Calculated properties

Crystal	Space group	Theory	Remark	Result
Ho₂Pt₅Si₂	No. 123	r2SCAN	-	density 14.83 g/cm³; energy above the convex hull of competing phases 18 meV per atom; density of states at the Fermi level 0.40 per eV per atom
ITZO glass (In:Sn:Zn = 34:34:32)	-	r²SCAN+rVV10	a learned potential made the glass	density 6.55 g/cm³